Computed values

CsRbLa2O4 [P-6m2, #187] by PET-OMat-S+D3(BJ) (machine-learned potential) => volume of the conventional unit cell (8 atoms) 162.0 Å³
KCO2F (potassium monofluorocarbonate) [Pna2_1, #33] by PBE0 => volume of the conventional unit cell (Z = 4) 330.4 Å³
CdI2-type hafnium(IV) selenide by SevenNet-l3i5+D3(BJ) (machine-learned potential) => volume of the conventional unit cell (Z = 1) 73.47 Å³
Co2GaN3 [Imm2, #44] by r²SCAN => volume of the conventional unit cell (12 atoms) 125.6 Å³
Mg6SnAl [P4/mmm, #123] by PBEsol => volume of the conventional unit cell (8 atoms) 170.6 Å³
In3AsSe3 [R3m, #160] by r²SCAN+rVV10 => volume of the conventional unit cell (hexagonal axes, Z = 3) 598.5 Å³
MgSnSSe [R3m, #160] by PBEsol => volume of the conventional unit cell (hexagonal axes, Z = 3) 266.7 Å³
BaRh4Bi12 [Im-3] by r²SCAN+rVV10 => volume of the conventional unit cell (34 atoms) 927.9 Å³
Ti4AlC2S [P-6m2, #187] by r²SCAN-L => volume of the conventional unit cell (Z = 1) 105.5 Å³
BaBi2 [P6/mmm, #191] by PBE => volume of the conventional unit cell 119.8 Å³, number of formula units Z 1, volume per atom 39.94 Å³
CaAuGaAl2 [I4mm] by WC => volume of the conventional unit cell 197.2 Å³, number of formula units Z 2, volume per atom 19.72 Å³
Cd31CmAsTe24S7 [Cm, #8] by r²SCAN+rVV10 => volume of the conventional unit cell 4129 Å³, number of atoms in the cell 128
Ba2CoNbO6 [C2/c] by r²SCAN+U => volume of the conventional unit cell (40 atoms) 533.6 Å³
TiSiO4 [F-43m] by PBE => volume of the conventional unit cell 507.1 Å³, number of atoms in the cell 24, volume per atom 21.13 Å³
Li4Hf2SiGeO10 [P-4m2, #115] by PBEsol => volume of the conventional unit cell 197.3 Å³, number of formula units Z 1
K4Mg2OsTaO6F6 [I4/mmm, #139] by r²SCAN+U+rVV10 => volume of the conventional unit cell 1483 Å³, number of atoms in the cell 120
Si [Pm-3m] by PET-OMAD-S (machine-learned potential) => volume of the conventional unit cell (1 atom) 15.81 Å³, volume per atom 15.81 Å³
LaNb2Ru2 [I4/mmm] by r²SCAN => volume of the conventional unit cell 208.5 Å³, number of formula units Z 2
Cs2NaInBi2 [Ibam, #72] by HSEsol => volume of the conventional unit cell (24 atoms) 963.4 Å³
Mo6GaSb [Pm-3, #200] by PBE => volume of the conventional unit cell 128.0 Å³, number of atoms in the cell 8, volume per atom 16.00 Å³
Ba3Mg2Cu2P4 [P-3m1, #164] by r²SCAN => volume of the conventional unit cell (11 atoms) 265.3 Å³
BeN2 (beryllium dinitride) [P6_3/m, #176] by r²SCAN+rVV10 => volume of the conventional unit cell 111.6 Å³, number of atoms in the cell 12, volume per atom 9.300 Å³
ScSeCl [Pmmn] by LDA => volume of the conventional unit cell 138.2 Å³, number of atoms in the cell 6
K2YScTe4 [P2/m] by PBEsol => volume of the conventional unit cell 263.2 Å³, number of formula units Z 1, volume per atom 32.90 Å³
B2 titanium(IV) carbide by r²SCAN => volume of the conventional unit cell (Z = 1) 19.88 Å³
Pb3MgS4 [R-3m] by PET-MAD-S 1.6 (machine-learned potential) => volume of the conventional unit cell (hexagonal axes, Z = 3) 585.9 Å³, volume per atom 24.41 Å³
NaYS2 (sodium yttrium sulfide) [R-3m, #166] by HSE06 => volume of the conventional unit cell (hexagonal axes, Z = 3) 271.7 Å³
Y4Co3Pt [P4/mmm, #123] by r²SCAN (remark: doubtful) => volume of the conventional unit cell 159.9 Å³, number of formula units Z 1
Cd2Hg2SSe3 [P3m1, #156] by Stillinger-Weber (force field) => volume of the conventional unit cell 217.0 Å³, number of atoms in the cell 8
ZnTlAlSe3Te [P1, #1] by PET-MAD-S 1.6 (machine-learned potential) => volume of the conventional unit cell 194.6 Å³, number of formula units Z 1
BeHg7SSe7 [P3m1, #156] by PBEsol => volume of the conventional unit cell (16 atoms) 430.3 Å³
Ag2InBSe4 [I-4] by r²SCAN => volume of the conventional unit cell (Z = 2) 375.5 Å³, volume per atom 23.47 Å³